Formula & Space group & System & Theory & Remark & Result \\
\hline
Ba(N$_3$)$_2$ & P2$_1$/m, no. 11 & S at the N position, reduced coordinates (0.78, 0.25, 0.58), position 2e & r²SCAN with HSE06 band edges & further charges may be stable & donor level (0/+1) above E$_v$ 2.08 eV; donor level (0/+1) below E$_c$ 3.02 eV; acceptor level (−1/0) above E$_v$ 2.72 eV; acceptor level (−1/0) below E$_c$ 2.37 eV \\
InAl3P4 & P-43m & P vacancy & DD-RSH-CAM & - & transition level (+1/+3) above E$_v$ 0.45 eV; transition level (+1/+3) below E$_c$ 2.11 eV; donor level (0/+1) above E$_v$ 1.78 eV; donor level (0/+1) below E$_c$ 0.78 eV; acceptor level (−1/0) above E$_v$ 1.82 eV; acceptor level (−1/0) below E$_c$ 0.74 eV \\
MgCdSi$_2$P$_4$ & I$\bar{4}$, no. 82 & As at the Si position, crystallographic site 2d, (x, y, z) = (0, 0.5, 0.75) & HSE & - & donor level (0/+1) above E$_v$ 1.72 eV; donor level (0/+1) below E$_c$ 0.39 eV; acceptor level (−1/0) above E$_v$ 2.03 eV; acceptor level (−1/0) below E$_c$ 0.08 eV \\
Y$_2$O$_2$Te & I4/mmm, no. 139 & F at the O position & HSE & - & donor level (0/+1) above E$_v$ 1.60 eV; donor level (0/+1) below E$_c$ 0.05 eV \\